praseodymium cobalt boride PrCo₂B₂ (I4/mmm, tetragonal) | PBEsol+DMFT at 600 K with a fixed double counting (remark: 4f levels left out) | magnetic-ion share of the DMFT DOS at the gap edge where that share is smaller (0 if gapless or if a wide band sets the gap) 0.00 % | electronic heat capacity coefficient by DMFT 5.70 mJ/(mol K²)
lanthanum nickel germanide La₄Ni₃Ge (Amm2, orthorhombic), double counting: fixed, bands: r2scan, kelvin: 600 | r²SCAN+DMFT at 600 K with a fixed double counting | magnetic-ion share of the DMFT DOS at the gap edge where that share is smaller (0 if gapless or if a wide band sets the gap) 0.00 % | electronic heat capacity coefficient by DMFT 19.60 mJ/(mol K²)
Y₁₂Co₆Ag intermetallic (Im3̄, cubic) | PBEsol+DMFT at 600 K with a fixed double counting | magnetic-ion share of the DMFT DOS at the gap edge where that share is smaller (0 if gapless or if a wide band sets the gap) 0.00 % | electronic heat capacity coefficient by DMFT 47.9 mJ/(mol K²)
calcium cobalt germanide CaCo₂Ge₂ (I4/mmm, tetragonal) | r²SCAN+DMFT at 600 K with a fixed double counting | magnetic-ion share of the DMFT DOS at the gap edge where that share is smaller (0 if gapless or if a wide band sets the gap) 0.00 % | electronic heat capacity coefficient by DMFT 5.35 mJ/(mol K²)
Ti2NbC3 (Pnma) | r²SCAN+DMFT at 600 K with a fixed double counting | magnetic-ion share of the DMFT DOS at the gap edge where that share is smaller (0 if gapless or if a wide band sets the gap) 0.00 % | electronic heat capacity coefficient by DMFT 3.6 mJ/(mol K²)
cobalt monosilicide (CoSi) (Pnma, orthorhombic) | PBEsol+DMFT at 600 K with a fixed double counting | magnetic-ion share of the DMFT DOS at the gap edge where that share is smaller (0 if gapless or if a wide band sets the gap) 0.00 % | electronic heat capacity coefficient by DMFT 5.2 mJ/(mol K²) [lab value: CoSi (P213): Sommerfeld coefficient 1.3 mJ/(mol K²)]
Ta3GaC (Cmcm) | PBEsol+DMFT at 600 K with a fixed double counting | magnetic-ion share of the DMFT DOS at the gap edge where that share is smaller (0 if gapless or if a wide band sets the gap) 0.00 % | electronic heat capacity coefficient by DMFT 5.35 mJ/(mol K²)
TiPtSi (Pnma) | r²SCAN+DMFT at 600 K with a fixed double counting | magnetic-ion share of the DMFT DOS at the gap edge where that share is smaller (0 if gapless or if a wide band sets the gap) 0.00 % | electronic heat capacity coefficient by DMFT 1.104 mJ/(mol K²)
LuVSi (P-62m), double counting: fixed, bands: r2scan, kelvin: 600 | r²SCAN+DMFT at 600 K with a fixed double counting | magnetic-ion share of the DMFT DOS at the gap edge where that share is smaller (0 if gapless or if a wide band sets the gap) 0.00 % | electronic heat capacity coefficient by DMFT 8.1 mJ/(mol K²)
Ti₂GeSi₃ (Pmmn, orthorhombic) | r²SCAN+DMFT at 600 K with a fixed double counting | magnetic-ion share of the DMFT DOS at the gap edge where that share is smaller (0 if gapless or if a wide band sets the gap) 0.00 % | electronic heat capacity coefficient by DMFT 3.0 mJ/(mol K²)
Ti3GeC2 (P63/mmc) | PBEsol+DMFT at 600 K with a fixed double counting | magnetic-ion share of the DMFT DOS at the gap edge where that share is smaller (0 if gapless or if a wide band sets the gap) 0.00 % | electronic heat capacity coefficient by DMFT 5.58 mJ/(mol K²) [lab value: Sommerfeld coefficient 6.42 mJ/(mol K²) (MAX phase, low-temperature heat capacity)]
scandium vanadium germanide ScVGe (P4/nmm, tetragonal), double counting: fixed, bands: pbesol, kelvin: 600 | PBEsol+DMFT at 600 K with a fixed double counting | magnetic-ion share of the DMFT DOS at the gap edge where that share is smaller (0 if gapless or if a wide band sets the gap) 0.00 % | electronic heat capacity coefficient by DMFT 12.9 mJ/(mol K²)
lanthanum nickel germanide LaNiGe₃ (Cmmm, orthorhombic), double counting: fixed, bands: r2scan, kelvin: 600 | r²SCAN+DMFT at 600 K with a fixed double counting | magnetic-ion share of the DMFT DOS at the gap edge where that share is smaller (0 if gapless or if a wide band sets the gap) 0.00 % | electronic heat capacity coefficient by DMFT 3.85 mJ/(mol K²)
zirconium iron gallium silicide Zr₃Fe₃Ga₂Si (P6̄2m, hexagonal), double counting: fixed, bands: pbesol, kelvin: 600 | PBEsol+DMFT at 600 K with a fixed double counting | magnetic-ion share of the DMFT DOS at the gap edge where that share is smaller (0 if gapless or if a wide band sets the gap) 0.00 % | electronic heat capacity coefficient by DMFT 36 mJ/(mol K²)
Ti₆Mn₆Fe₃Ga₂Si (P3̄m1, trigonal), double counting: fixed, bands: pbesol, kelvin: 600 | PBEsol+DMFT at 600 K with a fixed double counting | magnetic-ion share of the DMFT DOS at the gap edge where that share is smaller (0 if gapless or if a wide band sets the gap) 0.00 % | electronic heat capacity coefficient by DMFT 175 mJ/(mol K²)
magnesium titanium oxide MgTi₃O₆ (R3, rhombohedral) | r²SCAN+DMFT at 600 K | magnetic-ion share of the DMFT DOS at the gap edge where that share is smaller (0 if gapless or if a wide band sets the gap) 0.00 % | electronic heat capacity coefficient by DMFT 35 mJ/(mol K²)
ZrTiVMn3 (R3m), double counting: fixed, bands: pbesol, kelvin: 600 | PBEsol+DMFT at 600 K with a fixed double counting | magnetic-ion share of the DMFT DOS at the gap edge where that share is smaller (0 if gapless or if a wide band sets the gap) 0.00 % | electronic heat capacity coefficient by DMFT 49.8 mJ/(mol K²)
PdTl₂ intermetallic (I4/mcm, tetragonal) | r²SCAN+DMFT at 600 K with a fixed double counting | magnetic-ion share of the DMFT DOS at the gap edge where that share is smaller (0 if gapless or if a wide band sets the gap) 0.00 % | electronic heat capacity coefficient by DMFT 2.85 mJ/(mol K²)
YFe2B2 (I4/mmm), double counting: fixed, bands: pbesol, kelvin: 600 | PBEsol+DMFT at 600 K with a fixed double counting | magnetic-ion share of the DMFT DOS at the gap edge where that share is smaller (0 if gapless or if a wide band sets the gap) 0.00 % | electronic heat capacity coefficient by DMFT 33.0 mJ/(mol K²)
Y₂NiIr intermetallic (P2₁/m, monoclinic) | r²SCAN+DMFT at 600 K with a fixed double counting | magnetic-ion share of the DMFT DOS at the gap edge where that share is smaller (0 if gapless or if a wide band sets the gap) 0.00 % | electronic heat capacity coefficient by DMFT 5.6 mJ/(mol K²)
Y3Ni2Si2 (Immm) | r²SCAN+DMFT at 600 K with a fixed double counting | magnetic-ion share of the DMFT DOS at the gap edge where that share is smaller (0 if gapless or if a wide band sets the gap) 0.00 % | electronic heat capacity coefficient by DMFT 11.13 mJ/(mol K²)
cobalt aluminum germanide CoAlGe (Pnma, orthorhombic) | PBEsol+DMFT at 600 K with a fixed double counting | magnetic-ion share of the DMFT DOS at the gap edge where that share is smaller (0 if gapless or if a wide band sets the gap) 0.00 % | electronic heat capacity coefficient by DMFT 5.82 mJ/(mol K²)
Ta₂AlC MAX phase | r²SCAN+DMFT at 600 K with a fixed double counting | magnetic-ion share of the DMFT DOS at the gap edge where that share is smaller (0 if gapless or if a wide band sets the gap) 0.00 % | electronic heat capacity coefficient by DMFT 2.96 mJ/(mol K²) [lab value: Sommerfeld coefficient 7.08 mJ/(mol K²) (211 MAX phase, low-temperature heat capacity)]
nickel sulfide Ni₁₅S₃₂ (R3̄, rhombohedral), double counting: fixed, kelvin: 600 | PBEsol+DMFT at 600 K with a fixed double counting | magnetic-ion share of the DMFT DOS at the gap edge where that share is smaller (0 if gapless or if a wide band sets the gap) 0.00 % | electronic heat capacity coefficient by DMFT 146 mJ/(mol K²)
vanadium chromium carbide V₂Cr₂C₃ (C2/m, monoclinic) | r²SCAN+DMFT at 600 K with a fixed double counting | magnetic-ion share of the DMFT DOS at the gap edge where that share is smaller (0 if gapless or if a wide band sets the gap) 0.00 % | electronic heat capacity coefficient by DMFT 15.19 mJ/(mol K²)
Y₆Ni₂Ag intermetallic (Immm, orthorhombic) | r²SCAN+DMFT at 600 K with a fixed double counting | magnetic-ion share of the DMFT DOS at the gap edge where that share is smaller (0 if gapless or if a wide band sets the gap) 0.00 % | electronic heat capacity coefficient by DMFT 23.4 mJ/(mol K²)
Y₂V₃Ni intermetallic (C2, monoclinic), double counting: fixed, bands: pbesol, kelvin: 600 | PBEsol+DMFT at 600 K with a fixed double counting | magnetic-ion share of the DMFT DOS at the gap edge where that share is smaller (0 if gapless or if a wide band sets the gap) 0.00 % | electronic heat capacity coefficient by DMFT 42.6 mJ/(mol K²)
V₉GaSn₂ intermetallic (P3̄c1, trigonal), double counting: fixed, bands: pbesol, kelvin: 600 | PBEsol+DMFT at 600 K with a fixed double counting | magnetic-ion share of the DMFT DOS at the gap edge where that share is smaller (0 if gapless or if a wide band sets the gap) 0.00 % | electronic heat capacity coefficient by DMFT 79 mJ/(mol K²)
vanadium telluride V₅Te₄ (C2/m, monoclinic), double counting: fixed, bands: r2scan, kelvin: 600 | r²SCAN+DMFT at 600 K with a fixed double counting | magnetic-ion share of the DMFT DOS at the gap edge where that share is smaller (0 if gapless or if a wide band sets the gap) 0.00 % | electronic heat capacity coefficient by DMFT 51.3 mJ/(mol K²)
Co₂Ni₁₃ intermetallic (P1̄, triclinic) | r²SCAN+DMFT at 600 K with a fixed double counting | magnetic-ion share of the DMFT DOS at the gap edge where that share is smaller (0 if gapless or if a wide band sets the gap) 0.00 % | electronic heat capacity coefficient by DMFT 228 mJ/(mol K²)
TmNiAl2 (Cmcm) | PBEsol+DMFT at 600 K with a fixed double counting (remark: 4f levels left out) | magnetic-ion share of the DMFT DOS at the gap edge where that share is smaller (0 if gapless or if a wide band sets the gap) 0.00 % | electronic heat capacity coefficient by DMFT 4.12 mJ/(mol K²)
holmium titanium germanide HoTiGe (P4/nmm, tetragonal) | PBEsol+DMFT at 600 K with a fixed double counting (remark: 4f levels left out) | magnetic-ion share of the DMFT DOS at the gap edge where that share is smaller (0 if gapless or if a wide band sets the gap) 0.00 % | electronic heat capacity coefficient by DMFT 8.58 mJ/(mol K²)